Calculated properties

Task: estimate the r²SCAN result for IrSnZr (space group P-62m, no. 189).
Answer: formation energy from the elements -0.81 eV per atom

Q: What does optB88-vdW give for Lu2S3 (space group R-3c)?
A: The directional harmonic mean hole mass ⟨1/mh*⟩⁻¹ is 0.509 m_0.